Formula & Symmetry & Functional & Result \\
\hline
ScSe$_3$ & Cmcm & r2SCAN+D4 & G 29 GPa; E 74 GPa \\
Zr3NbCo8 & R3m & DFT (r2SCAN) & G 76 GPa; E 199 GPa \\
orthorhombic Dy1 Ge1 Pd2 & Pnma & DFT (r2SCAN) & G 46.3 GPa; E 124 GPa; Poisson's ratio 0.34; mass density 10.3 g/cm³; bulk modulus B 129 GPa; A$_U$ 0.20 \\
MnFeRhGe & Pmn2$_1$ & DFT (r2SCAN) & G 62.1 GPa; E 164 GPa; Poisson's ratio 0.32; mass density 9.05 g/cm³; bulk modulus B 149 GPa; A$_U$ 2.0 \\
Y$_2$MgPt$_2$ & P4/mbm & DFT (r2SCAN) & G 31.0 GPa; E 83.9 GPa; Poisson's ratio 0.36; mass density 8.92 g/cm³; bulk modulus B 96.5 GPa; A$_U$ 0.57 \\
NiV(PO4)2 & P21/m & r2SCAN+U & G 58 GPa; E 137 GPa \\
BaScHfAsSe$_3$ & Pnma & DFT (r2SCAN) & G 37 GPa; E 93 GPa \\
LaScGe & I4/mmm & DFT (r2SCAN) & G 43.0 GPa; E 106 GPa; Poisson's ratio 0.23; mass density 5.45 g/cm³; bulk modulus B 64.6 GPa; A$_U$ 0.22 \\
BiZn$_2$ScO$_6$ & R3 & DFT (r2SCAN) & G 69.0 GPa; E 182 GPa; Poisson's ratio 0.32; mass density 6.85 g/cm³; bulk modulus B 165 GPa; A$_U$ 0.07 \\
Sr$_2$CaSe$_3$ & Immm & r2SCAN+rVV10 & G 32.4 GPa; E 79.6 GPa; Poisson's ratio 0.23; mass density 4.33 g/cm³; bulk modulus B 48.7 GPa; A$_U$ 0.57 \\
TcFe$_2$Pd$_5$ & I4/mmm & DFT (r2SCAN) & G 76 GPa; E 199 GPa \\
Ti$_4$Co$_7$Si$_6$ & Im$\bar{3}$m & DFT (r2SCAN) & G 131 GPa; E 325 GPa \\
YbAuIn & P$\bar{6}$2m & DFT (r2SCAN) & G 28.9 GPa; E 76.6 GPa; Poisson's ratio 0.33; mass density 11.7 g/cm³; bulk modulus B 73.3 GPa; A$_U$ 0.94 \\
CsFeMoO5 & Pnma & DFT (r2SCAN) & G 10 GPa; E 27 GPa \\
LiYCd$_2$Te$_4$ & P3m1 & r2SCAN+rVV10 & G 11 GPa; E 31 GPa \\
MgPtZn$_3$ & P2$_1$/m & DFT (r2SCAN) & G 41.0 GPa; E 107 GPa; Poisson's ratio 0.30; mass density 8.75 g/cm³; bulk modulus B 88.1 GPa; A$_U$ 0.73 \\